Simulation summary

InGa₄AlP₆ in R3, No. 146 was studied in DFT-PBEsol, where its volume of the conventional unit cell (hexagonal axes, Z = 3) equals 754.8 Å³ and its volume per atom equals 20.97 Å³. Within DFT-PBEsol, Ag₃In₂BiO₆ in C2/m, No. 12 is found to have a cell volume (Z = 2) of 376.6 Å³. CdAl₂SnAs₄ in I4̄2m, No. 121 was studied in HSE06+D3, where its volume of the unit cell equals 390.4 Å³, its number of formula units Z equals 2 and its volume per atom equals 24.40 Å³. PdAuSe₄ in C2/m, No. 12 was studied in DFT-r2SCAN, where its unit cell volume equals 251.2 Å³ and its number of formula units Z equals 2. MgMn4Al8 in I4/mmm was studied in DFT-r2SCAN, where its cell volume equals 393.6 Å³ and its number of atoms in the cell equals 26. Within RPBE, ordered Hf₀.₅Ti₀.₅N in P4/mmm, No. 123 is found to have a unit-cell volume of 44.17 Å³ and a number of atoms in the cell of 4. Cu2ZnSiTe4 in I-4 was studied in DFT-r2SCAN, where its volume of the unit cell equals 425.9 Å³, its number of atoms in the cell equals 16 and its volume per atom equals 26.62 Å³. Within PET-MAD-S 1.6+D3(BJ) (machine-learned potential), FrK₂H₃ in P3̄m1, No. 164 is found to have a cell volume V (Z = 1) of 156.8 Å³ and a volume per atom of 26.13 Å³.